{"compound": "Ti2CN", "space_group": "R-3m, No. 166", "method": "MACE-MPA-0 (machine-learned potential)", "cell volume (hexagonal axes) [Å³]": 237.7, "number of formula units Z": 6, "volume per atom [Å³]": 9.903}
{"compound": "Zr2IrSi2", "space_group": "Immm, No. 71", "method": "PET-OMat-S (machine-learned potential)", "conventional cell volume (Z = 2) [Å³]": 168.8}
{"compound": "In2BP2As", "space_group": "Cm", "method": "r2SCAN", "cell volume [Å³]": 252.0, "number of formula units Z": 2}
{"compound": "K2Sn2S5", "space_group": "C2/c", "method": "r²SCAN+rVV10", "unit cell volume [Å³]": 939.6, "number of formula units Z": 4}
{"compound": "Pd5Zn", "space_group": "P-62m, No. 189", "method": "r2SCAN", "unit cell volume [Å³]": 88.21, "number of atoms in the cell": 6}
{"compound": "dhcp palladium", "space_group": "P6_3/mmc, No. 194", "method": "AM05", "unit cell volume [Å³]": 58.02, "number of atoms in the cell": 4}
{"compound": "CaMgAsI", "space_group": "R-3m, No. 166", "method": "PET-OMat-S+D3(BJ) (machine-learned potential)", "volume of the unit cell (hexagonal axes, 24 atoms) [Å³]": 687.9, "volume per atom [Å³]": 28.66}
{"compound": "M'-YTaO4", "space_group": "P2/c", "method": "PET-OMAD-S+D3(BJ) (machine-learned potential)", "unit cell volume (12 atoms) [Å³]": 142.3}
{"compound": "Rb2LiMgCl5", "space_group": "P4/mmm", "method": "r²SCAN+rVV10", "conventional cell volume [Å³]": 236.2, "number of formula units Z": 1}
{"compound": "YLuP2O8", "space_group": "I-4m2, No. 119", "method": "PBEsol", "unit-cell volume (Z = 2) [Å³]": 279.7, "volume per atom [Å³]": 11.65}
{"compound": "h-scandium nitride", "method": "WC", "conventional cell volume [Å³]": 52.67, "number of atoms in the cell": 4, "volume per atom [Å³]": 13.17}
{"compound": "Cs4Na3CeF12", "space_group": "Im-3m, No. 229", "method": "r2SCAN", "conventional cell volume [Å³]": 746.4, "number of atoms in the cell": 40, "volume per atom [Å³]": 18.66}
{"compound": "HfSi3C2Ge2", "space_group": "P3m1, No. 156", "method": "rVV10", "unit cell volume (Z = 1) [Å³]": 124.4, "volume per atom [Å³]": 15.55}
{"compound": "ThFeSi3", "space_group": "I4mm, No. 107", "method": "r2SCAN", "unit cell volume [Å³]": 165.2, "number of atoms in the cell": 10}
{"compound": "PdSiC", "space_group": "F-43m", "method": "PBEsol", "unit-cell volume [Å³]": 156.7, "number of formula units Z": 4}
{"compound": "antifluorite lithium oxide", "method": "PBE", "unit cell volume [Å³]": 102.8, "number of formula units Z": 4}